Sc7Hg4B12 (P-6m2) by DFT (r2SCAN) -> net magnetic moment 0.00 μB per formula unit
BiIn2As2 (P-6m2, no. 187) by r2SCAN+rVV10 -> magnetic moment 0.00 μB per formula unit
NiAs-type CoSb by DFT (r2SCAN) -> total magnetic moment per formula unit 0.00 μB
SnCd2GeAs4 (I-4, no. 82) by r2SCAN+rVV10 -> net magnetic moment per formula unit 0.00 μB
Ti3RuCd2 (P4/mmm) by DFT (PBEsol) (remark: another spin order may be lower) -> total spin moment 0.54 μB per formula unit
RhTaSb (Pnma, no. 62) by DFT (PBEsol) -> net magnetic moment 0.00 μB per formula unit
Ni3PdFeTi3 (P4mm, no. 99) by hybrid DFT (HSE06) (remark: another spin order may be lower) -> magnetic moment 7.06 μB/formula unit
Al7Ag16TlB8O32 (I-4, no. 82) by hybrid DFT (HSE06) -> magnetic moment 0.00 μB per formula unit